Computed values

When TaSe$_2$Br$_2$ (space group P$\bar{1}$, #2) is calculated with r2SCAN+rVV10, the field gradient Vzz (Ta) is 17.4 ×10²¹ V/m², the field gradient's asymmetry (Ta) is 0.49, the quadrupole coupling size (Ta) is 1331 MHz and the highest NQR line (Ta) is 278 MHz. When MgNiSn3 (space group Cmmm) is calculated with r²SCAN, the field gradient Vzz (Mg) is 0.35 ×10²¹ V/m², the field gradient's asymmetry (Mg) is 0.30, the quadrupole coupling size (Mg) is 1.67 MHz, the highest NQR line (Mg) is 0.493 MHz, the field gradient Vzz (Ni) is -2.13 ×10²¹ V/m² and the field gradient's asymmetry (Ni) is 0.25. When GaRhMnTi (space group I$\bar{4}$m2, #119) is calculated with r²SCAN, the field gradient Vzz (Ti) is -0.67 ×10²¹ V/m², the field gradient's asymmetry (Ti) is 0.51, the quadrupole coupling size (Ti) is 4.00 MHz, the highest NQR line (Ti) is 0.833 MHz, the field gradient Vzz (Mn) is -0.31 ×10²¹ V/m² and the field gradient's asymmetry (Mn) is 0.00. When ordered Ba$_{0.25}$Sr$_{0.75}$ZrO$_3$ (space group Pm, #6) is calculated with r²SCAN, the field gradient Vzz (Ba) is -4.91 ×10²¹ V/m², the field gradient's asymmetry (Ba) is 0.45, the quadrupole coupling size (Ba) is 28.0 MHz and the highest NQR line (Ba) is 14.5 MHz. When HfCrAgS$_4$ (space group Cm, #8) is calculated with r²SCAN, the field gradient Vzz (Hf) is -3.07 ×10²¹ V/m², the field gradient's asymmetry (Hf) is 0.73, the quadrupole coupling size (Hf) is 251 MHz and the highest NQR line (Hf) is 50.6 MHz. When CsAcGeO4 (space group P21/m) is calculated with r²SCAN, the field gradient Vzz (Cs) is 5.00 ×10²¹ V/m², the field gradient's asymmetry (Cs) is 0.50, the quadrupole coupling size (Cs) is 0.415 MHz, the highest NQR line (Cs) is 0.087 MHz, the field gradient Vzz (Ac) is 22.7 ×10²¹ V/m² and the field gradient's asymmetry (Ac) is 0.98. We ran r²SCAN on YAu7Ga5 (space group Imm2) and found that its field gradient Vzz (Y) is 3.78 ×10²¹ V/m² and its field gradient's asymmetry (Y) is 0.30. When CrWHf (space group Imma, #74) is calculated with r²SCAN, the field gradient Vzz (Hf) is 5.08 ×10²¹ V/m², the field gradient's asymmetry (Hf) is 0.76, the quadrupole coupling size (Hf) is 414 MHz, the highest NQR line (Hf) is 83.3 MHz, the field gradient Vzz (W) is -5.39 ×10²¹ V/m² and the field gradient's asymmetry (W) is 0.28. We ran r²SCAN on SnAu$_3$Sr (space group I4mm, #107) and found that its field gradient Vzz (Sr) is -3.42 ×10²¹ V/m², its field gradient's asymmetry (Sr) is 0.00, its quadrupole coupling size (Sr) is 25.2 MHz and its highest NQR line (Sr) is 4.20 MHz. We ran r²SCAN on Ga$_2$Ir$_2$NiFeTi$_2$ (space group P$\bar{4}$m2, #115) and found that its field gradient Vzz (Ti) is -0.65 ×10²¹ V/m², its field gradient's asymmetry (Ti) is 0.99, its quadrupole coupling size (Ti) is 3.89 MHz, its highest NQR line (Ti) is 0.746 MHz, its field gradient Vzz (Fe) is -0.08 ×10²¹ V/m² and its field gradient's asymmetry (Fe) is 0.00. When K6TcP4 (space group P63mc) is calculated with r2SCAN+rVV10, the field gradient Vzz (Tc) is -0.52 ×10²¹ V/m², the field gradient's asymmetry (Tc) is 0.00, the quadrupole coupling size (Tc) is 1.64 MHz and the highest NQR line (Tc) is 0.273 MHz. We ran r²SCAN on Ga$_3$NiCa$_4$ (space group Pmm2, #25) and found that its field gradient Vzz (Ni) is -1.75 ×10²¹ V/m², its field gradient's asymmetry (Ni) is 0.81, its quadrupole coupling size (Ni) is 6.87 MHz and its highest NQR line (Ni) is 3.80 MHz.